{"formula": "I4/mmm OsAl2(101) on P63/mmc WSe2(0001)", "xc": "r²SCAN+rVV10", "work of separation [J/m²]": 0.553, "shortest nearest-neighbor distance across the interface [Å]": 2.61, "interfacial dipole [eV]": 0.162}
{"formula": "MgO(100) (Fm-3m) covered by TaN(100) (Fm-3m), lattice match 2", "xc": "r²SCAN+rVV10", "remark": "this method failed a lab check: work of separation", "work of separation [J/m²]": 2.46}